Simulation summary

## MgZr3C (Pm-3m, #221)
PET-MAD-S 1.6 (machine-learned potential) results
formation energy: -0.41 eV/atom

## ScAg2 (I4/mmm, #139)
r2SCAN meta-GGA results
formation energy: -0.30 eV/atom

## Hf2NbC3 (P-3m1)
DFT-LDA results
remark: doubtful: it includes the strain energy of another functional's geometry
formation energy: -0.91 eV/atom

## TlHgSbTe3 (Cmc21, #36)
r²SCAN+rVV10 results
formation energy: -0.20 eV/atom

## Ag4TiGe3Te8 (R-3m, #166)
r2SCAN meta-GGA results
formation energy: -0.15 eV/atom

## Mg3IrO6 (P-31c, #163)
r2SCAN meta-GGA results
formation energy: -1.99 eV/atom

## NaV2O4 (C2/c, #15)
r²SCAN+U results
formation energy: -2.40 eV/atom

## Am3Si4 (Immm, #71)
r2SCAN meta-GGA results
formation energy: -0.61 eV/atom

## AgBi4F13 (I-4, #82)
r2SCAN meta-GGA results
formation energy: -2.46 eV/atom

## TiTaPt2 (P4/mmm, #123)
r2SCAN meta-GGA results
formation energy: -0.84 eV/atom

## CdZn5S3Se3 (P3m1)
r2SCAN meta-GGA results
formation energy: -0.88 eV/atom

## hilgardite-4M (Ca2B5O9Cl·H2O)
r2SCAN meta-GGA results
formation energy: -2.58 eV/atom